compound & symmetry & method & remark & result \\
\hline
Cd₂P₃I & C2/c, #15 & r²SCAN + spin-orbit coupling & - & undoped conductivity over relaxation time (900 K) 0.0014 ×10¹⁸ per Ω m s \\
CuHg2AlSe4 & I-4 & HSE06 + spin-orbit coupling & - & undoped conductivity over relaxation time (a, 600 K) 0.0015 ×10¹⁸ per Ω m s; undoped conductivity over relaxation time (a, 900 K) 0.041 ×10¹⁸ per Ω m s; undoped conductivity over relaxation time (c, 600 K) 0.0014 ×10¹⁸ per Ω m s; undoped conductivity over relaxation time (c, 900 K) 0.037 ×10¹⁸ per Ω m s \\
alpha-AgGaO2 & R-3m & r²SCAN + spin-orbit coupling & The undoped crystal's own electrons and holes change the coefficient by 10 μV/K or more up to 10¹⁸ per cm³ at 900 K, and the second set's often at heavier doping and lower temperature too. Those values hang on the gap, and on giving electrons and holes the same relaxation time. r2SCAN usually makes a gap too narrow. HSE06 gives these bands a gap of 2.01 eV & undoped conductivity over relaxation time (a, 600 K) 0.00027 ×10¹⁸ per Ω m s; undoped conductivity over relaxation time (a, 900 K) 0.016 ×10¹⁸ per Ω m s; undoped conductivity over relaxation time (c, 600 K) 0.00044 ×10¹⁸ per Ω m s; undoped conductivity over relaxation time (c, 900 K) 0.026 ×10¹⁸ per Ω m s \\
alpha-sodium disulphide & - & r²SCAN + spin-orbit coupling & The undoped crystal's own electrons and holes change the coefficient by 10 μV/K or more up to 10¹⁸ per cm³ at 900 K, and the second set's often at heavier doping and lower temperature too. Those values hang on the gap, and on giving electrons and holes the same relaxation time. r2SCAN usually makes a gap too narrow. HSE06 gives these bands a gap of 1.89 eV & undoped conductivity over relaxation time (a, 600 K) 2.7e-05 ×10¹⁸ per Ω m s; undoped conductivity over relaxation time (a, 900 K) 0.0021 ×10¹⁸ per Ω m s; undoped conductivity over relaxation time (c, 600 K) 0.00037 ×10¹⁸ per Ω m s; undoped conductivity over relaxation time (c, 900 K) 0.036 ×10¹⁸ per Ω m s \\
ZrSeS & P3m1, #156 & HSE06 + spin-orbit coupling & - & undoped conductivity over relaxation time (a, 600 K) 0.00013 ×10¹⁸ per Ω m s; undoped conductivity over relaxation time (a, 900 K) 0.012 ×10¹⁸ per Ω m s; undoped conductivity over relaxation time (c, 600 K) 4.1e-05 ×10¹⁸ per Ω m s; undoped conductivity over relaxation time (c, 900 K) 0.0040 ×10¹⁸ per Ω m s \\
HfTi₂Ni₂Pd₂As₄ & Pm, #6 & HSE06 + spin-orbit coupling & - & undoped conductivity over relaxation time (300 K) 14 ×10¹⁸ per Ω m s; undoped conductivity over relaxation time (600 K) 17 ×10¹⁸ per Ω m s; undoped conductivity over relaxation time (900 K) 21 ×10¹⁸ per Ω m s \\
SrYAuTe3 & P21/m & HSE06 + spin-orbit coupling & - & undoped conductivity over relaxation time (600 K) 0.0015 ×10¹⁸ per Ω m s; undoped conductivity over relaxation time (900 K) 0.036 ×10¹⁸ per Ω m s \\
CaMgSi & Pnma & HSE06 + spin-orbit coupling & - & undoped conductivity over relaxation time (300 K) 0.0075 ×10¹⁸ per Ω m s; undoped conductivity over relaxation time (600 K) 0.35 ×10¹⁸ per Ω m s; undoped conductivity over relaxation time (900 K) 1.6 ×10¹⁸ per Ω m s \\
Mg₃AsN & P4/mbm, #127 & r²SCAN + spin-orbit coupling & - & undoped conductivity over relaxation time (a, 900 K) 3.5e-05 ×10¹⁸ per Ω m s; undoped conductivity over relaxation time (c, 900 K) 3.9e-05 ×10¹⁸ per Ω m s \\
chalcopyrite ZnGeSb2 & I-42d & HSE06 + spin-orbit coupling & - & undoped conductivity over relaxation time (a, 300 K) 0.00011 ×10¹⁸ per Ω m s; undoped conductivity over relaxation time (a, 600 K) 0.041 ×10¹⁸ per Ω m s; undoped conductivity over relaxation time (a, 900 K) 0.41 ×10¹⁸ per Ω m s; undoped conductivity over relaxation time (c, 300 K) 0.00011 ×10¹⁸ per Ω m s; undoped conductivity over relaxation time (c, 600 K) 0.041 ×10¹⁸ per Ω m s; undoped conductivity over relaxation time (c, 900 K) 0.41 ×10¹⁸ per Ω m s \\
Cu2AlBSe4 & I-4 & r²SCAN + spin-orbit coupling & - & undoped conductivity over relaxation time (a, 900 K) 8.7e-05 ×10¹⁸ per Ω m s; undoped conductivity over relaxation time (c, 900 K) 8.2e-05 ×10¹⁸ per Ω m s \\
HgGeS & P3m1, #156 & HSE06 + spin-orbit coupling & - & undoped conductivity over relaxation time (a, 600 K) 0.0026 ×10¹⁸ per Ω m s; undoped conductivity over relaxation time (a, 900 K) 0.098 ×10¹⁸ per Ω m s; undoped conductivity over relaxation time (c, 600 K) 0.0028 ×10¹⁸ per Ω m s; undoped conductivity over relaxation time (c, 900 K) 0.094 ×10¹⁸ per Ω m s \\
Pd3Si & Pnma & r²SCAN + spin-orbit coupling & The undoped crystal's own electrons and holes change the coefficient by 10 μV/K or more up to 10²¹ per cm³ at 300 K, up to 10²¹ at 600 K and up to 10²¹ at 900 K, and the second set's often at heavier doping and lower temperature too. Those values, of which some even have their sign reversed, hang on the overlap, and on giving electrons and holes the same relaxation time & undoped conductivity over relaxation time (300 K) 140 ×10¹⁸ per Ω m s; undoped conductivity over relaxation time (600 K) 150 ×10¹⁸ per Ω m s; undoped conductivity over relaxation time (900 K) 150 ×10¹⁸ per Ω m s \\
Ba₅Bi₂O₂ & P4/mmm, #123 & HSE06 + spin-orbit coupling & - & undoped conductivity over relaxation time (a, 300 K) 0.028 ×10¹⁸ per Ω m s; undoped conductivity over relaxation time (a, 600 K) 0.34 ×10¹⁸ per Ω m s; undoped conductivity over relaxation time (a, 900 K) 0.99 ×10¹⁸ per Ω m s; undoped conductivity over relaxation time (c, 300 K) 0.038 ×10¹⁸ per Ω m s; undoped conductivity over relaxation time (c, 600 K) 0.49 ×10¹⁸ per Ω m s; undoped conductivity over relaxation time (c, 900 K) 1.6 ×10¹⁸ per Ω m s \\
Sr2ZnHfS5 & Cmc21 & HSE06 + spin-orbit coupling & - & undoped conductivity over relaxation time (900 K) 4.5e-05 ×10¹⁸ per Ω m s \\
HgZnSe2 & Pmn21 & r²SCAN + spin-orbit coupling & The undoped crystal's own electrons and holes change the coefficient by 10 μV/K or more up to 10¹⁹ per cm³ at 600 K and up to 10¹⁹ at 900 K, and the second set's often at heavier doping and lower temperature too. Those values, of which some even have their sign reversed, hang on the gap, and on giving electrons and holes the same relaxation time. r2SCAN usually makes a gap too narrow & undoped conductivity over relaxation time (c, 600 K) 0.13 ×10¹⁸ per Ω m s; undoped conductivity over relaxation time (c, 900 K) 0.61 ×10¹⁸ per Ω m s \\
Nb₃TeCl₇ & P3̄m1, #164 & HSE06 + spin-orbit coupling & The electrons are so heavy that they may hop rather than move in bands, which the calculation assumes & undoped conductivity over relaxation time (a, 900 K) 0.00059 ×10¹⁸ per Ω m s; undoped conductivity over relaxation time (c, 900 K) 0.00019 ×10¹⁸ per Ω m s \\
Ca₂HfZrN₄ & P2/m, #10 & HSE06 + spin-orbit coupling & - & undoped conductivity over relaxation time (900 K) 0.0016 ×10¹⁸ per Ω m s \\
Sb₄Se₃ & R3̄m, #166 & HSE06 + spin-orbit coupling & - & undoped conductivity over relaxation time (300 K) 2.0 ×10¹⁸ per Ω m s; undoped conductivity over relaxation time (600 K) 7.2 ×10¹⁸ per Ω m s; undoped conductivity over relaxation time (900 K) 14 ×10¹⁸ per Ω m s \\
Mg3HgO4 & Cmmm & r²SCAN + spin-orbit coupling & The undoped crystal's own electrons and holes change the coefficient by 10 μV/K or more up to 10¹⁸ per cm³ at 900 K, and the second set's often at heavier doping and lower temperature too. Those values hang on the gap, and on giving electrons and holes the same relaxation time. r2SCAN usually makes a gap too narrow. HSE06 gives these bands a gap of 2.09 eV & undoped conductivity over relaxation time (900 K) 0.0058 ×10¹⁸ per Ω m s \\
CaGeSe₂ & Pm, #6 & HSE06 + spin-orbit coupling & - & undoped conductivity over relaxation time (best conducting, 600 K) 0.00016 ×10¹⁸ per Ω m s; undoped conductivity over relaxation time (best conducting, 900 K) 0.010 ×10¹⁸ per Ω m s; undoped conductivity over relaxation time (second, 600 K) 0.00014 ×10¹⁸ per Ω m s; undoped conductivity over relaxation time (second, 900 K) 0.0087 ×10¹⁸ per Ω m s; undoped conductivity over relaxation time (third, 600 K) 4.7e-05 ×10¹⁸ per Ω m s; undoped conductivity over relaxation time (third, 900 K) 0.0027 ×10¹⁸ per Ω m s \\
GaGeSe & R3̄m, #166 & HSE06 + spin-orbit coupling & - & undoped conductivity over relaxation time (a, 600 K) 0.00023 ×10¹⁸ per Ω m s; undoped conductivity over relaxation time (a, 900 K) 0.010 ×10¹⁸ per Ω m s; undoped conductivity over relaxation time (c, 600 K) 0.00027 ×10¹⁸ per Ω m s; undoped conductivity over relaxation time (c, 900 K) 0.011 ×10¹⁸ per Ω m s \\
disilver telluride & P2₁2₁2₁, #19 & r²SCAN + spin-orbit coupling & The undoped crystal's own electrons and holes change the coefficient by 10 μV/K or more up to 10²⁰ per cm³ at 300 K, up to 10²⁰ at 600 K and up to 10²⁰ at 900 K, and the second set's often at heavier doping and lower temperature too. Those values, of which some even have their sign reversed, hang on the overlap, and on giving electrons and holes the same relaxation time. r2SCAN can close a real gap. HSE06 gives these bands no gap & undoped conductivity over relaxation time (c, 300 K) 3.9 ×10¹⁸ per Ω m s; undoped conductivity over relaxation time (c, 600 K) 4.5 ×10¹⁸ per Ω m s; undoped conductivity over relaxation time (c, 900 K) 5.5 ×10¹⁸ per Ω m s \\
BeCdGe₂As₄ & I4̄, #82 & r²SCAN + spin-orbit coupling & The undoped crystal's own electrons and holes change the coefficient by 10 μV/K or more up to 10¹⁸ per cm³ at 600 K and up to 10¹⁹ at 900 K, and the second set's often at heavier doping and lower temperature too. Those values hang on the gap, and on giving electrons and holes the same relaxation time. r2SCAN usually makes a gap too narrow. HSE06 gives these bands a gap of 0.91 eV & undoped conductivity over relaxation time (a, 300 K) 3e-05 ×10¹⁸ per Ω m s; undoped conductivity over relaxation time (a, 600 K) 0.019 ×10¹⁸ per Ω m s; undoped conductivity over relaxation time (a, 900 K) 0.24 ×10¹⁸ per Ω m s; undoped conductivity over relaxation time (c, 300 K) 2.2e-05 ×10¹⁸ per Ω m s; undoped conductivity over relaxation time (c, 600 K) 0.015 ×10¹⁸ per Ω m s; undoped conductivity over relaxation time (c, 900 K) 0.18 ×10¹⁸ per Ω m s \\